At the DFT-r2SCAN level, LiMgZnAlS4 in I-4 shows a cell volume V (Z = 2) of 326.1 Å³ and a volume per atom of 20.38 Å³.
At the HISS+SOC level, Cd4PbS3Te2 in R3m, rhombohedral shows a cell volume V (hexagonal axes, Z = 3) of 921.3 Å³.
At the r2SCAN+rVV10 level, CaCl2SSn in Imm2, orthorhombic shows a cell volume V of 288.1 Å³, a number of atoms in the cell of 10 and a volume per atom of 28.81 Å³.
At the BEEF-vdW level, Cu3Au-type Pt3Sc shows a cell volume V of 65.36 Å³, a number of atoms in the cell of 4 and a volume per atom of 16.34 Å³.
According to PET-OMat-S (machine-learned potential), ordered HfNiSi0.5Ge1.5 in Amm2, orthorhombic has a cell volume V (16 atoms) of 250.7 Å³.
According to DFT-r2SCAN, CaNi4Sb2 in I4/mcm, tetragonal has a cell volume V (28 atoms) of 453.0 Å³.
According to MS2, zinc-blende boron phosphide in F-43m, cubic has a cell volume V (Z = 4) of 92.41 Å³.
At the DFT-PBEsol level, 2H-copper gallium oxide in P6_3/mmc, hexagonal shows a cell volume V of 87.17 Å³, a number of formula units Z of 2 and a volume per atom of 10.90 Å³.
According to DFT-r2SCAN, AgGaMg2Te4 in Pmn2_1, orthorhombic has a cell volume V of 517.3 Å³ and a number of atoms in the cell of 16.
At the DFT-r2SCAN level, Rh8Te5Zn5 in I4/m, tetragonal shows a cell volume V (Z = 2) of 604.1 Å³ and a volume per atom of 16.78 Å³.
At the DFT-r2SCAN level, nickel in R-3m, rhombohedral shows a cell volume V (hexagonal axes, 9 atoms) of 95.04 Å³.
According to DFT-r2SCAN, Ca3SbN in Pm-3m has a cell volume V of 113.8 Å³ and a number of atoms in the cell of 5.